First-principles data

Compound	Symmetry	Case	Theory	Remark	Result
CuAuGa₂	Imm2	-	r²SCAN	-	size of the Ga NMR quadrupolar coupling CQ 27.3 MHz; max. NQR freq. (Ga) 14.5 MHz
Au₃O₂(CO₃)₂	P2₁/c	-	r²SCAN	-	46 component of the elastic stiffness tensor in Voigt notation 9.0 GPa
ZnTa₂O₆	Imm2	-	r²SCAN	signs depend on the cell's orientation	bare electronic contribution to r33 2.42 pm/V; bare electronic contribution to r42 -0.56 pm/V; bare electronic contribution to r51 -0.35 pm/V; bare electronic contribution to r23 -0.51 pm/V; bare electronic contribution to r13 -0.30 pm/V
Hf2SnN	R-3m	on the lattice of Ti2SnN	PET-MAD-S 1.6 (machine-learned potential)	-	lowest optical-branch frequency at the BZ center (negative for an imaginary mode) 113.2 cm^-1
Y₃Pt₄Ge₂	C2/m	-	r²SCAN	-	Y 4d orbital occupancy per atom 2.0; band center ε_4d − EF of occupied Y states -2.93 eV; Pt 5d orbital occupancy per atom 9.0; band center ε_5d − EF of occupied Pt states -3.53 eV; Ge 4s orbital occupancy per atom 1.4; band center ε_4s − EF of occupied Ge states -9.28 eV
NiCuAg₂	C2/m	-	HSE	doubtful: the cell isn't fully relaxed	V/N 15 A^3/atom
ScAuSi	P-6m2	free holes	r2SCAN with spin–orbit coupling	The undoped crystal's own electrons and holes change the coefficient by 10 μV/K or more up to 10²⁰ per cm³ at 300 K, up to 10²⁰ at 600 K and up to 10²⁰ at 900 K, and the second set's often at heavier doping and lower temperature too. Those values, of which some even have their sign reversed, hang on the overlap, and on giving electrons and holes the same relaxation time. r2SCAN can close a real gap. HSE06 gives these bands no gap	Seebeck coefficient α for a doping density of 1e+18/cm³ at 600 K 0 uV/K; Seebeck coefficient α for a doping density of 1e+19/cm³ at 600 K 1 uV/K; Seebeck coefficient α for a doping density of 1e+20/cm³ at 600 K 5 uV/K; Seebeck coefficient α for a doping density of 1e+21/cm³ at 600 K 14 uV/K
LiMg₂Ir₃Ni₃Ga₃	Imm2	-	GGA-PBEsol	-	longitudinal sound speed in the polycrystalline material 4.859 km/s; isotropic aggregate VS 2.465 km/s; Debye temperature from elastic constants 351.0 K
SbB₂O₃F₃	P2₁	-	r2SCAN+rVV10	-	shear modulus G 23 GPa; Young modulus 56 GPa
Sc₄Mn₂Zn₃C₃	C2/c	-	r²SCAN	-	V/N 15 A^3/atom
AgAsS₂	C2/c	-	r²SCAN	-	band gap pressure coefficient -97.3 meV/GPa; computed volume deformation potential of the band gap aV 4.21 eV; computed logarithmic volume derivative of the minimum direct bandgap 4.95 eV; bulk modulus (K) 43.3 GPa
Pnma Rb2ZnCl4(001) on I-42d CuGaSe2(110)	-	-	r2SCAN+rVV10	-	work of separation 0.259 J m⁻²; smallest cross-interface atomic separation 2.44 angstrom; interfacial dipole shift -0.950 eV
SrCa₂(PO₄)₂	R-3m	free holes	r2SCAN with spin–orbit coupling	-	Seebeck coefficient α for a doping density of 1e+18/cm³ at 600 K 812 uV/K; Seebeck coefficient α for a doping density of 1e+19/cm³ at 600 K 613 uV/K; Seebeck coefficient α for a doping density of 1e+20/cm³ at 600 K 415 uV/K; Seebeck coefficient α for a doping density of 1e+21/cm³ at 600 K 222 uV/K
Sc₄MgRu	P4/mmm	-	r²SCAN	-	11 component of the elastic stiffness tensor in Voigt notation 144 GPa; 12 component of the elastic stiffness tensor in Voigt notation 34.2 GPa; 13 component of the elastic stiffness tensor in Voigt notation 47.2 GPa; 33 component of the elastic stiffness tensor in Voigt notation 79.3 GPa; 44 component of the elastic stiffness tensor in Voigt notation 49.5 GPa; 66 component of the elastic stiffness tensor in Voigt notation 28.2 GPa
YbMo6Se8	R-3	-	r²SCAN	-	bulk modulus (K) 63.0 GPa
Zr₅Pd₄Zn	P4/mmm	-	r²SCAN	-	energy width ΔE of the hyperbolic window 0.00 eV; ⟨ε2^inter⟩ (800–2500 nm) 39
BaGd₂ZnO₅	Pnma	-	r²SCAN	-	formation enthalpy -3.1 eV atom⁻¹
GdNi₅	P6/mmm	-	r²SCAN	-	average QTAIM charge of Gd 1.56 e; average QTAIM charge of Ni -0.31 e
AuInSe2	P42/m	-	r2SCAN with spin–orbit coupling	-	valence-band spin splitting 0.00 meV; linear spin-splitting coefficient for holes 0.00 eV Å; conduction-band spin splitting 0.00 meV; conduction-band spin-splitting coefficient α 0.00 eV Å
Tl₈PaSe₆	R-3	-	r2SCAN+rVV10	-	absolute local spin moment on Pa including SOC 0.87 μB; net spin moment with SOC 0.94 μB per formula unit
Pr2MoB2O9	P-1	interstitial Mo	r2SCAN with HSE06 band edges	further charges may be stable	zero-phonon line energy E_ZPL for capture of an electron by the defect with charge +3 2.56 eV; E_rel (e⁻ capture at q = +3) 0.57 eV; average phonon energy for electron capture in charge state +3 84 meV; classical energy barrier to non-radiative electron capture by the defect in charge state +3 1.71 eV; PL band maximum ħω_max for radiative capture of a CBM electron in charge state +3 1.98 eV; emission bandwidth at 300 K for electron capture by a center of charge +3 0.54 eV
AlHI	P-1	-	HSE	-	computed minimum direct energy gap 3.27 eV; computed band-gap energy (incl. SOC) 2.87 eV; computed spin-orbit-corrected direct band-gap energy 3.23 eV
C₁₈H₂₀Ag₂N₄O₆S₂	P-1	-	r2SCAN+rVV10	-	44 component of the elastic stiffness tensor in Voigt notation 8.3 GPa; 55 component of the elastic stiffness tensor in Voigt notation 7.3 GPa; 66 component of the elastic stiffness tensor in Voigt notation 10.0 GPa; 14 component of the elastic stiffness tensor in Voigt notation -1.4 GPa; 15 component of the elastic stiffness tensor in Voigt notation -2.3 GPa; 16 component of the elastic stiffness tensor in Voigt notation -10.5 GPa
Al0.5Ga0.5As0.75P0.25/In0.5Ga0.5P on GaAs(001)	-	-	HSE06 with spin–orbit coupling	-	conduction band offset of the second layer with respect to the first layer -0.083 eV; valence band offset of the first layer with respect to the second layer 0.124 eV; computed bandgap of the first layer 1.899 eV; computed bandgap of the second layer 1.940 eV